At the r2SCAN+rVV10 with HSE06 band edges level, the trigonal AgScSe$_2$(10$\bar{1}$0)/monoclinic PbTi$_3$O$_7$(001) interface shows a valence offset (film less substrate) of 1.96 eV and a conduction offset (film less substrate) of 0.0286 eV.